DFT results

Crystal & Space group & Case & Method & Remark & Result & experiment \\
\hline
HfGeTe4 & Cmc21, orthorhombic & electrons in the conduction band & HSE06+SOC & - & S (300 K, doping 1e+18 cm⁻³) -455 μV/K; S (300 K, doping 1e+19 cm⁻³) -265 μV/K; S (300 K, doping 1e+20 cm⁻³) -121 μV/K; S (300 K, doping 1e+21 cm⁻³) -30 μV/K & - \\
GaZnCo2Ir2Ti2 & P-4m2, tetragonal & - & GGA-PBEsol & - & ΔE_f -0.6 eV per atom & - \\
RuCrTa2 & Fm-3m, cubic & - & r²SCAN & - & lattice parameter a 6.240 Å; density ρ 14.07 g/cm^3; ⟨d_NN⟩ 2.702 Å & - \\
Y2SiS & P4/mmm, tetragonal & - & HSEsol & - & wavenumber of the lowest-lying optical phonon at the Brillouin zone centre (negative if imaginary) 113.4 1/cm & - \\
CrSbO2F6 & P-1, triclinic & - & r2SCAN+U+rVV10 & - & G-modulus 16.4 GPa; Young's modulus 39.7 GPa; Poisson ratio 0.21; density ρ 4.23 g/cm^3; bulk modulus B 21.4 GPa; universal anisotropic index 0.71 & - \\
TaLi6KO6 & R-3m, rhombohedral & electrons in the conduction band & HSE06+SOC & - & S (900 K, doping 1e+18 cm⁻³) -803 μV/K; S (900 K, doping 1e+19 cm⁻³) -604 μV/K; S (900 K, doping 1e+20 cm⁻³) -406 μV/K; S (900 K, doping 1e+21 cm⁻³) -204 μV/K & - \\
Ir6VNb & P-6m2, hexagonal & - & r²SCAN & - & elastic tensor component C11 628 GPa; elastic tensor component C12 198 GPa; elastic tensor component C13 187 GPa; elastic tensor component C33 681 GPa; elastic tensor component C44 167 GPa & - \\
ordered Ta0.5Nb0.5As0.5P0.5 & Pc, monoclinic & (010) plane strained biaxially by +0.5% & r²SCAN & without LO-TO splitting & ω_max(Γ) 371 1/cm & - \\
Pd8LaSr3 & R3m, rhombohedral & - & r²SCAN & - & σ_abs/V for a small spherical nanoparticle in water at λ = 400–700 nm 17 μm²/μm³; σ_abs/V for a small spherical nanoparticle in water at λ = 700–1350 nm 4.7 μm²/μm³ & - \\
Ga2Ta4CN & P-3m1, trigonal & - & r²SCAN & - & G-modulus 116 GPa; Young's modulus 296 GPa; Poisson ratio 0.28; density ρ 13.3 g/cm^3; bulk modulus B 223 GPa; universal anisotropic index 0.23 & - \\
alpha-quartz SiO2 & P3221 & Mg on Si's site next to interstitial H & PBE0 & - & (0/−) CTL above the VBM 2.32 eV & - \\
Ni13Co3 & Amm2, orthorhombic & - & r²SCAN & metallic, and in good metals electrons carry most of the heat & ratio of bulk modulus to shear modulus 2.55; P-wave velocity V_P 6.02 km s⁻¹; sound velocity v_T (shear mode) 3.06 km s⁻¹; average elastic wave velocity v_m 3.43 km s⁻¹; Debye temp. 465 K; lower limit of lattice thermal conductivity 1.4 W/m·K & - \\
MoTi2Si2 & P4/mbm, tetragonal & - & TPSS & - & DOS within ~0.2 eV of E_F 0.414 states/eV per atom & - \\
CuAu-ordered GaCuTe2 & - & - & B1WC & - & calculated lowest direct band-gap energy E_dir 0.748 eV; median of the energy distribution of optical transitions 4.176 eV & GaCuTe2 (chalcopyrite, I-42d): band gap = 1.2 eV (300 K) \\
GaKCl4 & Pnna, orthorhombic & at a temperature of 300 K & r2SCAN+rVV10 & - & third-order force as a percentage of the second-order force for classical thermal displacements 23; percentage of the inverse lifetime of heat-carrying phonons due to four-phonon collisions 24; wave-like tunneling share of κ_L in percent 45 & - \\
LuScZnIn & I4/mmm & -3% biaxial strain in the (110) plane & PET-MAD-S 1.6 (machine-learned potential) & - & wavenumber of the lowest-lying optical phonon at the Brillouin zone centre (negative if imaginary) 62.23 1/cm & - \\
C8H12Cl2N4Zn & P-1, triclinic & - & HSE & - & calculated band gap E_g 3.5 eV & - \\
Sn2FeF6 & P-1, triclinic & - & r2SCAN+U+rVV10 & - & band gap pressure coefficient -57.8 meV/GPa; calculated change in band gap per unit volumetric strain 1.48 eV; calculated dE_g^dir/d ln V 1.40 eV; logarithmic derivative of the magnetic moment with respect to volume 0.00; bulk modulus B 25.7 GPa & - \\
TaMnSi & P-62m & - & r²SCAN & - & G-modulus 112 GPa; Young's modulus 275 GPa & - \\
Ga2Pt3Sr & P6/mmm, hexagonal & - & HSE & - & wavenumber of the lowest-lying optical phonon at the Brillouin zone centre (negative if imaginary) 48.48 1/cm & - \\
Ni9MnV2 & P4/mmm, tetragonal & - & r²SCAN & - & minimum V–Ni interatomic distance 2.42 Å; minimum Ni–Ni interatomic distance 2.46 Å; minimum Mn–Ni interatomic distance 2.49 Å & - \\
tetragonal BiOI & - & - & r2SCAN+SOC & - & ratio of a-axis electrical conductivity to relaxation time at 900 K without doping 0.0024 ×10¹⁸ per Ω m s; intrinsic c-axis conductivity normalised by the relaxation time τ at 900 K 0.00011 ×10¹⁸ per Ω m s & - \\
AlCu2Ni2 & I4/mmm, tetragonal & (001) plane strained biaxially by +2% & EAM (force field) & - & cell volume per atom 13 Å³/atom & - \\
RbCoNbSe3 & P21/m & - & r²SCAN & - & EFG V_zz (Rb) -5.00 ×10²¹ V/m²; (V_xx − V_yy)/V_zz at the Rb site 0.39; Rb NQCC (absolute value) 16.1 MHz; highest NQR transition frequency for Rb 8.27 MHz; EFG V_zz (Co) 4.86 ×10²¹ V/m²; (V_xx − V_yy)/V_zz at the Co site 0.87 & - \\
CrB-type RhTh & - & - & r²SCAN & - & electron–phonon mass-enhancement parameter λ 0.37; proportion of the total e-ph coupling strength λ carried by the three lowest-lying branches 52 %; superconducting T_c 0.00 K; anisotropic T_c 0.10 K; renormalized Sommerfeld coefficient γ_0(1 + λ_ep) 3.9 mJ/(K² mol of formula units); total density of states at E_F (spin up + spin down) 0.61 per eV per atom & superconducting temperature = 0.36 K (B_f) \\
Au2CuTi3 & Pmma, orthorhombic & - & GGA-PBEsol & - & ΔE_f -0.3 eV per atom & - \\
V2PbO6 & C2/m, monoclinic & - & r2SCAN+rVV10 and r2SCAN & - & hole Fröhlich parameter α_h 5.65; effective LO phonon energy ħω_LO 52 meV & - \\
Nb3Ti3Si2 & R32, rhombohedral & - & r²SCAN & - & average QTAIM charge of Ti 1.01 e; average QTAIM charge of Nb 0.04 e; average QTAIM charge of Si -1.58 e & - \\
In2ZnGeO6 & R-3, rhombohedral & constrained to the ZnIn2SiO6 lattice & DD-RSH-CAM & - & calculated lowest direct band-gap energy E_dir 4.736 eV & - \\
SnCdSbP & Cc, monoclinic & - & HSE06+SOC & - & smallest principal value of intrinsic σ/τ at 300 K 1e-05 ×10¹⁸ per Ω m s; smallest principal value of intrinsic σ/τ at 600 K 0.0077 ×10¹⁸ per Ω m s; smallest principal value of intrinsic σ/τ at 900 K 0.092 ×10¹⁸ per Ω m s & - \\
AlAgTeSe & I212121, orthorhombic & - & r2SCAN+rVV10 & - & ratio of bulk modulus to shear modulus 3.33; P-wave velocity V_P 3.78 km s⁻¹; sound velocity v_T (shear mode) 1.75 km s⁻¹; average elastic wave velocity v_m 1.97 km s⁻¹; Debye temp. 195 K; lower limit of lattice thermal conductivity 0.45 W/m·K & - \\
Ag2RaGeS4 & I222, orthorhombic & - & HSE & - & calculated min. direct gap 1.98 eV & - \\